r2SCAN+rVV10 predicts that trigonal Ga<sub>2</sub>LiGe<sub>2</sub> (P3m1) has a total spin moment of 0.00 μB/formula unit. r²SCAN predicts that orthorhombic Li<sub>2</sub>RbBr<sub>3</sub> (Cmc2<sub>1</sub>) has a total spin moment of 0.00 μB/formula unit. r2SCAN+rVV10 gives monoclinic AcCeTl<sub>2</sub>S<sub>4</sub> (P2/m) a total spin moment of 1.00 μB/formula unit. r2SCAN+rVV10 predicts that hexagonal ZnMg<sub>2</sub>BN<sub>3</sub> (P-6m2) has a total spin moment of 0.00 μB/formula unit.